Simulation summary

Re₁₂Tl₃Rb₆Cs₃Te₂₉Se in #146 was studied in r2SCAN+rVV10, where its unit-cell volume (hexagonal axes) equals 5826 Å³ and its number of formula units Z equals 3.
Nb₄AgS₈ in #160 was studied in r2SCAN+rVV10, where its unit-cell volume (hexagonal axes) equals 743.7 Å³ and its number of atoms in the cell equals 39.
ErCsTe₂ in #166 was studied in MACE-MPA-0 (machine-learned potential), where its unit-cell volume (hexagonal axes, 12 atoms) equals 476.9 Å³.
Within DFT (PBE), MnCs₂Cl₄ in #11 is found to have a unit-cell volume (14 atoms) of 535.4 Å³.
Pd₃Y₃Si₂Ge in #189 was studied in PET-OMat-S (machine-learned potential), where its unit-cell volume equals 171.4 Å³ and its number of atoms in the cell equals 9.
ordered Al₀.₇₅Ga₀.₂₅N in #156 was studied in PET-MAD-S 1.6 (machine-learned potential), where its unit-cell volume equals 85.27 Å³ and its number of atoms in the cell equals 8.
ordered Sc₀.₅Ga₀.₅N in #166 was studied in DFT (PBEsol), where its unit-cell volume (hexagonal axes) equals 123.6 Å³ and its number of atoms in the cell equals 12.
AgTeI in #12 was studied in DFT (PBEsol), where its unit-cell volume (12 atoms) equals 368.5 Å³ and its volume per atom equals 30.71 Å³.
Within HISS, MoP in Cmcm is found to have a unit-cell volume (Z = 4) of 108.0 Å³.
fluorite-type CoSi₂ in #225 was studied in DFT (PBEsol), where its unit-cell volume (12 atoms) equals 150.0 Å³ and its volume per atom equals 12.50 Å³.
BiPbO₂Cl in #63 was studied in DFT (PBEsol), where its unit-cell volume equals 383.8 Å³ and its number of atoms in the cell equals 20.
Within HSE06+D3, rocksalt PbSe is found to have a unit-cell volume of 223.2 Å³ and a number of atoms in the cell of 8.